Simulation summary

CsNiCl3 (cesium nickel chloride) [P63/mmc], (10-10) face, terminated by Cs over Cl by r2SCAN+U+rVV10 -> mean tensile surface stress (τ11 + τ22)/2 0.1 N/m
CFN2V [Cmcm] by r2SCAN+rVV10 shifted to the HSE06 gap -> photon energy hν at the 1 per micron onset of direct absorption 2.95 eV, calculated energy difference ΔE (absorption onset minus band gap) 0.19 eV, photon energy hν at the 10 per micron onset of direct absorption 3.06 eV, direct absorption coefficient at 589 nm 0.00 per μm, ideal solar cell efficiency for a 0.5 μm thick absorber with direct absorption only 4.9 %
Er2Na3PmS6 [C2/m] by r2SCAN (remark: 4f levels left out) -> distance to the convex hull 4 meV atom⁻¹, mass density 4.50 g/cm^3
GaPdZr4 [I422] by r2SCAN -> imaginary part of the dielectric constant due to interband transitions at 0.5 eV 133, imaginary part of the dielectric constant due to interband transitions at 0.75 eV 71, imaginary part of the dielectric constant due to interband transitions at 1 eV 48, imaginary part of the dielectric constant due to interband transitions at 1.25 eV 40, imaginary part of the dielectric constant due to interband transitions at 1.5 eV 29, imaginary part of the dielectric constant due to interband transitions at 2 eV 17